Calculated properties

BaRh2Mg3 in P6/mmm; HSE; density of states N(E) averaged over approximately EF ± 0.2 eV 0.316 states/eV per atom; G_VRH 25.29 GPa; polycrystalline Young's modulus (Hill) 66.64 GPa; elastic stiffness constant C11 80.91 GPa; elastic stiffness constant C12 45.20 GPa; elastic stiffness constant C13 49.03 GPa